Mn2F5 [Pc, no. 7] by r2SCAN+U → cell volume 243.6 Å³, number of atoms in the cell 14